Calculated properties

In3GaTeSe2S in Pm / PET-OMAD-S+D3(BJ) (machine-learned potential) / volume of the conventional unit cell (8 atoms) 215.6 Å³
Ag2CdGeS3Se in #8 / DFT-LDA / volume of the conventional unit cell 356.2 Å³ / number of atoms in the cell 16
ThNiPb in P-62m / DFT (PBEsol) / volume of the conventional unit cell (Z = 3) 197.7 Å³
HfV2Ga4 in #139 / DFT (PBEsol) / volume of the conventional unit cell (14 atoms) 208.0 Å³
H4PF in #186 / DFT (PBE) / volume of the conventional unit cell (Z = 2) 196.0 Å³ / volume per atom 16.33 Å³
Al5InN2As4 in #156 / DFT (PBEsol) / volume of the conventional unit cell 229.9 Å³ / number of formula units Z 1
BiSe3 in R3m / PET-OMat-S (machine-learned potential) / volume of the conventional unit cell (hexagonal axes) 316.3 Å³ / number of formula units Z 3
Ti5NbAl2C4 in #156 / HSE12s / volume of the conventional unit cell 150.6 Å³ / number of atoms in the cell 12 / volume per atom 12.55 Å³
PbZnTe2 in R-3m / AM05 / volume of the conventional unit cell (hexagonal axes) 339.5 Å³ / number of formula units Z 3
C9H9N3O4 in #2 / r²SCAN+rVV10 / volume of the conventional unit cell 474.0 Å³ / number of atoms in the cell 50
Ba2ZnN2 in I4/mmm / MACE-MPA-0 (machine-learned potential) / volume of the conventional unit cell 229.3 Å³ / number of formula units Z 2
Be2CdS2Se in #36 / MS-PBEl / volume of the conventional unit cell 444.3 Å³ / number of atoms in the cell 24